Computed values

We ran r2SCAN+rVV10 on K2ReBr2Cl4 [#139] and found that its cell volume V is 490.3 Å³ and its number of formula units Z is 2. We ran GGA-PBE on TiMn2 [P63/mmc] and found that its cell volume V is 151.4 Å³ and its number of atoms in the cell is 12. When TiSn4O6 [#114] is calculated with GGA-PBEsol, the cell volume V (44 atoms) is 861.5 Å³. When vacancy-ordered double perovskite Cs2MoCl6 is calculated with r2SCAN+U, the cell volume V is 1124 Å³ and the number of atoms in the cell is 36. We ran r²SCAN on SrHI [#129] and found that its cell volume V is 164.1 Å³ and its number of atoms in the cell is 6. We ran r²SCAN on Ti2MoIn [P4/mmm] and found that its cell volume V (4 atoms) is 69.60 Å³. We ran GGA-PBEsol on BaTiS4 [#15] and found that its cell volume V (24 atoms) is 644.9 Å³. When LiHgGaCl4 [#12] is calculated with r2SCAN+rVV10, the cell volume V is 749.3 Å³ and the number of formula units Z is 4. When Ni2PdSn4 [C2/m] is calculated with HISS, the cell volume V (14 atoms) is 261.3 Å³. When Zr2PdAu [#123] is calculated with GGA-PBEsol, the cell volume V is 73.11 Å³ and the number of formula units Z is 1. We ran r²SCAN on Au3ScBr6 [#149] and found that its cell volume V (Z = 1) is 297.8 Å³. When zincblende GaBi is calculated with GGA-PBE, the cell volume V (8 atoms) is 268.8 Å³. We ran TM on LiLa2AuO2Se2 [#115] and found that its cell volume V (8 atoms) is 150.7 Å³. When CdO [Fm-3m] is calculated with r²SCAN, the cell volume V is 104.2 Å³ and the number of formula units Z is 4. When SnTa2O6 [#15] is calculated with GGA-PBEsol, the cell volume V (36 atoms) is 464.3 Å³. When V6ZnSb [#200] is calculated with GGA-PBEsol, the cell volume V (8 atoms) is 110.6 Å³. We ran r2SCAN+rVV10 on SiSeS [Ima2] and found that its cell volume V (Z = 4) is 317.2 Å³ and its volume per atom is 26.43 Å³. When BaCaScNbO6 [F-43m] is calculated with r²SCAN, the cell volume V (Z = 4) is 537.0 Å³. We ran r²SCAN on RbLaS2 [#166] and found that its cell volume V (hexagonal axes, 12 atoms) is 370.7 Å³. We ran r²SCAN on Sc3BN4 [#36] and found that its cell volume V (32 atoms) is 367.5 Å³ and its volume per atom is 11.49 Å³. When La11Au4Al9 [#65] is calculated with r²SCAN, the cell volume V is 1276 Å³ and the number of atoms in the cell is 48. When elpasolite Cs2LiGdBr6 is calculated with r2SCAN+rVV10, the cell volume V (40 atoms) is 1332 Å³. We ran r²SCAN on Ca2Ni3Pt [#166] and found that its cell volume V (hexagonal axes) is 286.9 Å³ and its number of formula units Z is 3. We ran r²SCAN on CrAu8Zn2 [C2/m] and found that its cell volume V is 367.4 Å³ and its number of formula units Z is 2.